Formula  Space group  Functional  Remark  Result
Cd2GeI6  R-3m  r²SCAN+rVV10  -  energy above the ground-state hull 0.0 meV atom⁻¹; atomization energy per atom 2.29 eV per atom; calculated density 5.45 g cm⁻³; formation enthalpy with spin-orbit coupling -0.562 eV per atom
CsH2Br3  C2/c, no. 15  r²SCAN+rVV10  -  energy above the ground-state hull 0.0 meV atom⁻¹; atomization energy per atom 2.55 eV per atom; calculated density 3.82 g cm⁻³
CmF3  P6_3/mmc, no. 194  r²SCAN  -  energy above the ground-state hull 34 meV atom⁻¹; atomization energy per atom 5.84 eV per atom; calculated density 9.80 g cm⁻³; total magnetic moment 7 μB per formula unit; formation enthalpy with spin-orbit coupling -4.205 eV per atom
Na2Fe(SO4)2·4H2O  P21/c  r²SCAN+U  -  energy above the ground-state hull 0.0 meV atom⁻¹; calculated density 2.44 g cm⁻³
MgTi3O6  R-3  r²SCAN+U  -  energy above the ground-state hull 79 meV atom⁻¹; calculated density 4.03 g cm⁻³
Rb3PuNb2O8  P-3m1, no. 164  r²SCAN  -  energy above the ground-state hull 9 meV atom⁻¹; atomization energy per atom 5.68 eV per atom; calculated density 5.03 g cm⁻³; formation enthalpy with spin-orbit coupling -2.722 eV per atom
Rb3Dy3ZrS8  R-3m, no. 166  r²SCAN+rVV10  4f levels left out  energy above the ground-state hull 2 meV atom⁻¹; calculated density 4.35 g cm⁻³
FrSbTeO6  Imma  r²SCAN  -  energy above the ground-state hull 0.0 meV atom⁻¹; calculated density 6.98 g cm⁻³; formation enthalpy with spin-orbit coupling -1.491 eV per atom
BaSr2O3  P-3m1  r²SCAN  -  energy above the ground-state hull 20 meV atom⁻¹; atomization energy per atom 5.24 eV per atom; calculated density 5.40 g cm⁻³
ZnCo3(P2O7)2  P2_1/c, no. 14  r²SCAN+U  -  energy above the ground-state hull 51 meV atom⁻¹; calculated density 4.18 g cm⁻³
YbMn(PO4)2  P-1, no. 2  r²SCAN+U  -  energy above the ground-state hull 46 meV atom⁻¹; calculated density 4.88 g cm⁻³; formation enthalpy with spin-orbit coupling -2.723 eV per atom
Tl2MnAcCl8  P-1, no. 2  r²SCAN+U+rVV10  -  energy above the ground-state hull 121 meV atom⁻¹; calculated density 4.87 g cm⁻³; formation enthalpy with spin-orbit coupling -1.667 eV per atom
Tb2TiO5  Pnma, no. 62  r²SCAN  4f levels left out  energy above the ground-state hull 0.0 meV atom⁻¹; calculated density 6.83 g cm⁻³
VCl2·2H2O  C2/m, no. 12  r²SCAN+U+rVV10  -  energy above the ground-state hull 0.0 meV atom⁻¹; calculated density 2.39 g cm⁻³
Tl3ScPu2S6  C2/m  r²SCAN+rVV10  -  energy above the ground-state hull 9 meV atom⁻¹; atomization energy per atom 4.63 eV per atom; calculated density 7.25 g cm⁻³; formation enthalpy with spin-orbit coupling -1.490 eV per atom
KNa4CuO2Se  P4/mmm, no. 123  r²SCAN  -  energy above the ground-state hull 20 meV atom⁻¹; atomization energy per atom 3.17 eV per atom; calculated density 2.73 g cm⁻³